Simulation summary

[r2SCAN] Ba₃Lu₂O₅Te in P4/mmm: field gradient Vzz (Lu) = 32.2 ×10²¹ V/m², field gradient's asymmetry (Lu) = 0.00, quadrupole coupling size (Lu) = 2719 MHz, highest NQR line (Lu) = 583 MHz, field gradient Vzz (Te) = 14.2 ×10²¹ V/m², field gradient's asymmetry (Te) = 0.00